Computed values

Task: estimate the PBE result for KHf2N3 (I4/mmm).
Answer: volume 15.6 Å³/atom